Q: What does r²SCAN+rVV10 give for Cs2MnZrSe4 [Fddd, orthorhombic]?
A: The cesium electric field gradient (V_zz) is 4.44 ×10²¹ V/m², the Cs-site field-gradient asymmetry parameter is 0.16, the unsigned quadrupole coupling constant (QCC) of Cs is 0.368 MHz, the max. NQR freq. (Cs) is 0.079 MHz, the manganese electric field gradient (V_zz) is -3.05 ×10²¹ V/m² and the Mn-site field-gradient asymmetry parameter is 0.04.

Task: estimate the SCAN+rVV10 result for PNO [Cc, monoclinic].
Answer: volume 12.3 Å³/atom